{"formula": "P4SO6", "sg": "P21/c", "xc": "PET-OMat-S+D3(BJ) (machine-learned potential)", "cell volume V (Z = 4) [Å³]": 710.2}
{"formula": "half-Heusler TiRuSb", "sg": "F-43m", "xc": "DFT-r2SCAN", "unit-cell volume [Å³]": 229.9, "number of atoms in the cell": 12}
{"formula": "MgNi5As", "sg": "P4/mmm", "xc": "DFT (LDA)", "cell volume V [Å³]": 82.11, "number of formula units Z": 1}
{"formula": "In2CuIr", "sg": "Amm2", "xc": "DFT-r2SCAN", "cell volume V (Z = 2) [Å³]": 138.5}